tetragonal CsAgI2 in I-42d, No. 122
functional: r²SCAN+rVV10
E_form: -1.0 eV/atom

rhombohedral FeSc3O6 in R32, No. 155
functional: r²SCAN+U
E_form: -3.3 eV/atom

trigonal AgCuSn2 in P-3m1, No. 164
functional: DFT (r2SCAN)
E_form: 0.0 eV/atom

B31 NiSi
functional: DFT-PBEsol
E_form: -0.6 eV/atom
experiment: formation enthalpy -20.6 kcal/mol (298 K)